Calculated properties

With LDA, we obtain for the scandium tin tantalum oxide ScSn2TaO6 [Amm2, #38] a unit cell volume (20 atoms) of 263.6 Å³.
With r2SCAN+rVV10, we obtain for Th2SiC [R-3m, #166] a unit cell volume (hexagonal axes) of 275.6 Å³, a number of atoms in the cell of 12 and a volume per atom of 22.97 Å³.
With r2SCAN+U+rVV10, we obtain for NaCa2MnBr8 [P2/m] a unit cell volume (Z = 1) of 359.2 Å³.
With PBEsol, we obtain for Zn2Hg4TeSe5 [Cm, #8] a unit cell volume of 656.9 Å³ and a number of formula units Z of 2.
Calculations on Sr2Cu3S3O2 [Imm2, #44] with r2SCAN yield a unit cell volume (20 atoms) of 354.7 Å³ and a volume per atom of 17.73 Å³.
Calculations on Zr2SSe3 [P3m1, #156] with GFN1-xTB (tight binding) (remark: doubtful: it relaxed to a cell whose proportions differ from the given one's by over 8%) yield a unit cell volume of 142.3 Å³ and a number of formula units Z of 1.
Calculations on the platinum palladium silicide PtPd3Si4 [Cmc21, #36] with PBEsol yield a unit cell volume of 469.7 Å³ and a number of formula units Z of 4.
With MACE-MPA-0 (machine-learned potential), we obtain for the magnesium nickel oxide MgNiO2 [R-3m, #166] a unit cell volume (hexagonal axes, Z = 3) of 116.3 Å³.
With EAM (force field), we obtain for PdAu intermetallic [R-3m, #166] a unit cell volume (hexagonal axes) of 95.06 Å³ and a number of formula units Z of 3.
Calculations on the europium nickel antimonide EuNi4Sb2 [I4/mcm, #140] with MACE-MPA-0 (machine-learned potential) yield a unit cell volume (Z = 4) of 478.9 Å³ and a volume per atom of 17.10 Å³.
Calculations on Rb3Ag2MnCl9 [P-3m1] with r2SCAN+U+rVV10 yield a unit cell volume (Z = 1) of 383.6 Å³ and a volume per atom of 25.57 Å³.
Calculations on Sn12TeS23 [R3, #146] with HSE06+D3 yield a unit cell volume (hexagonal axes) of 2407 Å³ and a number of formula units Z of 3.
Calculations on FeOF [P41212, #92] with r2SCAN+U yield a unit cell volume of 133.7 Å³, a number of atoms in the cell of 12 and a volume per atom of 11.14 Å³.
With PBEsol, we obtain for the iron germanide Fe3Ge2 [P-6m2, #187] a unit cell volume of 64.93 Å³, a number of atoms in the cell of 5 and a volume per atom of 12.99 Å³.
Calculations on GaBN2 [P-4m2, #115] with HSE06 yield a unit cell volume (4 atoms) of 33.37 Å³.
Calculations on Fe2Ni3Cd3Ga2 [Cmcm] with PBE yield a unit cell volume (Z = 4) of 618.4 Å³ and a volume per atom of 15.46 Å³.
Calculations on the tin gold indium antimonide SnAu2InSb2 [P-4m2, #115] with r2SCAN yield a unit cell volume of 154.3 Å³ and a number of formula units Z of 1.
With LDA, we obtain for B3N2P [I-4m2, #119] a unit cell volume of 89.33 Å³ and a number of formula units Z of 2.
With PET-OMat-S+D3(BJ) (machine-learned potential), we obtain for VPO5 [P4/nmm] a unit cell volume (14 atoms) of 165.5 Å³.
Calculations on the barium gold phosphide Ba8Au2P [C2/m, #12] with r2SCAN yield a unit cell volume of 1107 Å³ and a number of formula units Z of 2.
Calculations on LaCuOSe [P4/nmm, #129] with MACE-MPA-0+D3(BJ) (machine-learned potential) yield a unit cell volume of 140.7 Å³, a number of atoms in the cell of 8 and a volume per atom of 17.58 Å³.
With MACE-MPA-0 (machine-learned potential), we obtain for the erbium vanadium oxide ErVO4 [I-4m2, #119] a unit cell volume of 164.5 Å³ and a number of atoms in the cell of 12.
Calculations on ordered Hg0.8Cd0.2Se0.2Te0.8 [R3m, #160] with PBEsol yield a unit cell volume (hexagonal axes, 30 atoms) of 998.5 Å³.
With r2SCAN, we obtain for the scandium indium aluminum nitride ScIn2AlN4 [I-4, #82] a unit cell volume of 221.9 Å³, a number of formula units Z of 2 and a volume per atom of 13.87 Å³.
With r2SCAN, we obtain for GdFe3Al2 intermetallic [P6/mmm, #191] a unit cell volume (6 atoms) of 95.10 Å³.
Calculations on NbIn2 intermetallic [P4/mmm, #123] with rVV10 yield a unit cell volume (3 atoms) of 67.06 Å³.
With MS2, we obtain for NaClO3 [P213] a unit cell volume of 281.8 Å³ and a number of formula units Z of 4.
Calculations on Cd6S5Te [P1, #1] with PET-MAD-S 1.6 (machine-learned potential) yield a unit cell volume (12 atoms) of 321.5 Å³ and a volume per atom of 26.79 Å³.
Calculations on Co5SiP2 [Amm2, #38] with r2SCAN+rVV10 yield a unit cell volume (16 atoms) of 188.0 Å³.
Calculations on ScPbIO6 [P312, #149] with MACE-MPA-0 (machine-learned potential) yield a unit cell volume (9 atoms) of 138.6 Å³.
Calculations on Fe2IrRh3Pt3 [Cm] with HSE06 (remark: not the ground state; doubtful) yield a unit cell volume (18 atoms) of 254.7 Å³.
With LDA, we obtain for the rubidium silver iridium chloride Rb2AgIrCl6 [I4/m, #87] a unit cell volume of 462.5 Å³, a number of formula units Z of 2 and a volume per atom of 23.13 Å³.